DFT results

formula  space group  functional  result
Ba4CaTe5  I4/mmm, tetragonal  HSE06 hybrid DFT  conventional cell volume 833.6 Å³; number of formula units Z 2; volume per atom 41.68 Å³
barium nitride hydride (Ba2NH)  R-3m, rhombohedral  HSE06 hybrid DFT  volume of the conventional unit cell (hexagonal axes, 12 atoms) 287.5 Å³; volume per atom 23.96 Å³
BaBiFZn  P4/nmm, tetragonal  PBEsol+D3(BJ)  cell volume V (Z = 2) 185.4 Å³; volume per atom 23.18 Å³
Ga3InN4  Cm, monoclinic  MACE-MPA-0 (machine-learned potential)  volume of the unit cell 202.2 Å³; number of formula units Z 2
cesium hexafluororhenate(IV) (Cs2ReF6)  P-3m1, trigonal  r2SCAN meta-GGA  unit cell volume (Z = 1) 169.6 Å³; volume per atom 18.85 Å³
RbTiSe2  R-3m  r²SCAN+rVV10  conventional cell volume (hexagonal axes, Z = 3) 299.6 Å³; volume per atom 24.97 Å³
Ag2ZnHfTe4  I-42m  MS-PBEl  cell volume 509.0 Å³; number of formula units Z 2
HfS8TiZr2  P-4m2, tetragonal  r2SCAN meta-GGA  unit cell volume (12 atoms) 241.4 Å³
CuRb3S4Zr  P21, monoclinic  r2SCAN meta-GGA  unit cell volume (Z = 2) 553.7 Å³
F4Fe2MnO2  P42/mnm, tetragonal  HSE06+D3  conventional cell volume 205.0 Å³; number of formula units Z 2
AlFO4Sr3  I4/mcm, tetragonal  r2SCAN meta-GGA  cell volume V (Z = 4) 509.0 Å³
Ta3Nb2Fe7  P-3m1  r2SCAN meta-GGA  cell volume V (12 atoms) 169.6 Å³